compound; symmetry; theory; remark; result
Ca2Ga3Zn; Cm; r²SCAN+D3(BJ); -; cell volume V (Z = 2) 243.6 Å³
corundum-type Ti2O3; R-3c; PBE; -; cell volume V (hexagonal axes, 30 atoms) 316.2 Å³
PtTiS4; P2/m; r²SCAN+D3(BJ); -; "cell volume V 114.6 Å³; number of atoms in the cell 6"
BiAlSr2O6; P4/mmm; PBE; -; "cell volume V 137.4 Å³; number of atoms in the cell 10"
Cr3W2V; P4/mmm; r2SCAN; -; "cell volume V (Z = 1) 79.98 Å³; volume per atom 13.33 Å³"
SrAg3Au; Cmcm; r2SCAN; -; "cell volume V 457.0 Å³; number of atoms in the cell 20"
Pd2HfBaSb2; P-3m1; MACE-MPA-0 (machine-learned potential); -; "cell volume V 150.6 Å³; number of formula units Z 1"
BiAgCs2Cl6 double perovskite; -; PBEsol; -; "cell volume V 1218 Å³; number of formula units Z 4; volume per atom 30.44 Å³"
La5C2Br9; P-1; r2SCAN; -; "cell volume V 919.0 Å³; number of formula units Z 2"
Au2Pd6V; C2/m; HSE06; doubtful; "cell volume V (Z = 2) 279.0 Å³; volume per atom 15.50 Å³"
SnPdSe; Pca21; r2SCAN; -; "cell volume V 253.6 Å³; number of formula units Z 4"
BiKOF2; P4/nmm; r2SCAN; -; cell volume V (10 atoms) 163.4 Å³